First-principles data

FrKLiAuTe2 in P3m1 | DFT-PBEsol | unit cell volume: 201.1 Å³ | number of formula units Z: 1
Ag6O2ClBr in Cmmm | MACE-MPA-0 (machine-learned potential) (remark: doubtful) | volume of the conventional unit cell: 373.5 Å³ | number of formula units Z: 2
calcium tin fluoride (CaSnF6) in P312 | DFT (LDA) | volume of the unit cell (Z = 1): 114.4 Å³ | volume per atom: 14.30 Å³
CdZnSSe in R3m | DFT-PBEsol | unit cell volume (hexagonal axes, 12 atoms): 281.1 Å³
Ti6C5 in C2/m | DFT (LDA) | conventional cell volume: 233.0 Å³ | number of formula units Z: 2
cesium mercury indium selenide (CsHg2InSe4) in I222 | DFT-HSE06 | volume of the conventional unit cell: 575.8 Å³ | number of atoms in the cell: 16
Pb4GdSb3O13 in R3m | DFT-r2SCAN | cell volume V (hexagonal axes, 63 atoms): 929.9 Å³
Nb3Si in Pnma | DFT-r2SCAN | unit cell volume: 272.5 Å³ | number of formula units Z: 4
indium tantalum oxide (InTaO4) in F-43m | DFT-r2SCAN | unit-cell volume: 705.5 Å³ | number of formula units Z: 4 | volume per atom: 29.40 Å³
tungsten titanium silicide (WTi2Si6) in C222 | PET-OMAD-S (machine-learned potential) | volume of the unit cell (Z = 2): 244.3 Å³
barium rhodium antimonide (BaRh4Sb12) in Im-3 | r2SCAN+rVV10 | volume of the conventional unit cell: 827.2 Å³ | number of formula units Z: 2
zirconium vanadium carbide (Zr5VC6) in C2/m | DFT-r2SCAN | conventional cell volume: 297.3 Å³ | number of atoms in the cell: 24